Calculated properties

| Compound | Symmetry | Theory | Result |
|---|---|---|---|
| Gd2H2ICl3 | P3m1 | HSE06 | calculated bandgap 4.06 eV |
| potassium thallium protactinium bromide KTlPaBr6 | P-31c | r²SCAN+rVV10 shifted to the HSE06 gap | no(589 nm) 1.79; real part of the refractive index for E ∥ c at 589 nm 1.77 |
| SrCo2As2O8 | P-1 | r²SCAN+U | bulk modulus 73 GPa |
| EuYPd2 intermetallic | Amm2 | r2SCAN | principal EFG component Vzz at the Eu site 2.11 ×10²¹ V/m²; (Vxx − Vyy)/Vzz at the Eu site 0.06; magnitude of CQ(Eu) 46.0 MHz; highest zero-field quadrupole resonance frequency of the Eu nuclei 13.8 MHz; principal EFG component Vzz at the Y site 1.88 ×10²¹ V/m²; (Vxx − Vyy)/Vzz at the Y site 0.91 |
| BaMg4Ag2 | P42/mnm | r2SCAN | ε2^inter(3 eV) 5.5; ε2^inter(5 eV) 2.0 |
| CaLiPO4 | P31c | PBE0 | formation enthalpy -2.83 eV per atom |
| rubidium thallium yttrium iodide RbTl2YI6 | R3 | r²SCAN+rVV10 | energy above the convex hull 53 meV/atom; cohesive energy 3.11 eV per atom; calculated density 4.80 g cm⁻³; formation energy with SOC -1.201 eV per atom |
| EuGa4 intermetallic | I4/mmm | r2SCAN | free-carrier plasma frequency 4.25 eV; root-mean-square Fermi velocity 7.04 ×10⁵ m/s; resistivity–mean free path product (ρλ) 21.4 ×10⁻¹⁶ Ω m²; lowest plasma frequency ωp 2.92 eV; maximum plasma frequency 4.78 eV; ρλ product along the best axis 17.9 ×10⁻¹⁶ Ω m² |